First-principles data

Formula  Space group  Functional  Result
HfZr5N6  C2/m  DFT (PBEsol)  unit cell volume 281.4 Å³; number of atoms in the cell 24
RbNdMnTe3  Cmcm  r2SCAN+rVV10  cell volume 857.3 Å³; number of formula units Z 4; volume per atom 35.72 Å³
ScSnSbS5  P21/m  r2SCAN+rVV10  unit cell volume (64 atoms) 1517 Å³
BeZn2O3  Imm2  DFT (r2SCAN)  cell volume (12 atoms) 118.8 Å³
LiIrSi2O6  R3  HISS  unit cell volume (hexagonal axes, 30 atoms) 251.6 Å³
VWPt6  P-6m2  DFT (r2SCAN)  unit-cell volume 119.8 Å³; number of formula units Z 1
Ca6Bi2As  P-62m  DFT (r2SCAN)  cell volume 277.0 Å³; number of atoms in the cell 9
rubidium dibromoiodide (RbIBr2)  P63/mmc  hybrid DFT (HSE06)  volume of the conventional unit cell 445.2 Å³; number of formula units Z 2; volume per atom 55.65 Å³